The (11-20) surface of Pb2SSe (R-3m) (8.6 Å film) was studied in DFT-LDA (remark: doubtful: it includes the strain energy of another functional's geometry), where its specific surface energy equals 0.44 J/m2. Within r²SCAN, of the electrons alone, at long wavelengths, Ac2MgSiO6 (Fm-3m) is found to have a refractive index (RI) of 2.028 and a birefringence Δn of 0.000.